Calculations on Fr2TlCoF6 (Immm) with r²SCAN+U shifted to the HSE06 gap yield a lowest photon energy with direct absorption coefficient α_dir ≥ 10 μm⁻¹ of 4.00 eV, a direct-transition absorption coefficient α(589 nm) of 0.00 per μm and an ideal solar conversion efficiency of a 0.5 micron thick PV cell without phonon-assisted absorption of 5.9 %.

With r²SCAN+rVV10 shifted to the HSE06 gap, we obtain for Cs2 I6 Pa1 (Fm-3m, No. 225) a lowest photon energy with direct absorption coefficient α_dir ≥ 10 μm⁻¹ of 5.13 eV, a direct-transition absorption coefficient α(589 nm) of 0.00 per μm and an ideal solar conversion efficiency of a 0.5 micron thick PV cell without phonon-assisted absorption of 0.1 %.

Calculations on Mg31 O32 Zn1 (Pm-3m, No. 221) with r²SCAN shifted to the HSE06 gap yield a lowest photon energy with direct absorption coefficient α_dir ≥ 10 μm⁻¹ of 6.90 eV, a direct-transition absorption coefficient α(589 nm) of 0.00 per μm and an ideal solar conversion efficiency of a 0.5 micron thick PV cell without phonon-assisted absorption of 0.0 %.

Calculations on As1 Ba3 O6 (Cmc21, No. 36) with r²SCAN shifted to the HSE06 gap yield a lowest photon energy with direct absorption coefficient α_dir ≥ 10 μm⁻¹ of 1.26 eV and an ideal solar conversion efficiency of a 0.5 micron thick PV cell without phonon-assisted absorption of 29.7 %.

Calculations on Gd3In5O12 (Ia-3d) with r²SCAN shifted to the HSE06 gap yield a lowest photon energy with direct absorption coefficient α_dir ≥ 10 μm⁻¹ of 4.39 eV, a direct-transition absorption coefficient α(589 nm) of 0.00 per μm and an ideal solar conversion efficiency of a 0.5 micron thick PV cell without phonon-assisted absorption of 0.5 %.

Calculations on F6 Na1 Rh1 Tl2 (Fm-3m, No. 225) with r²SCAN shifted to the HSE06 gap yield a lowest photon energy with direct absorption coefficient α_dir ≥ 10 μm⁻¹ of 6.98 eV, a direct-transition absorption coefficient α(589 nm) of 0.00 per μm and an ideal solar conversion efficiency of a 0.5 micron thick PV cell without phonon-assisted absorption of 0.0 %.

Calculations on Eu1 O6 Ra2 Sb1 (Fm-3m, No. 225) with r²SCAN shifted to the HSE06 gap yield a lowest photon energy with direct absorption coefficient α_dir ≥ 10 μm⁻¹ of 3.74 eV, a direct-transition absorption coefficient α(589 nm) of 0.00 per μm and an ideal solar conversion efficiency of a 0.5 micron thick PV cell without phonon-assisted absorption of 1.3 %.

With r²SCAN shifted to the HSE06 gap, we obtain for H6 Os1 Ra2 (Fm-3m, No. 225) a lowest photon energy with direct absorption coefficient α_dir ≥ 10 μm⁻¹ of 4.87 eV, a direct-transition absorption coefficient α(589 nm) of 0.00 per μm and an ideal solar conversion efficiency of a 0.5 micron thick PV cell without phonon-assisted absorption of 1.6 %.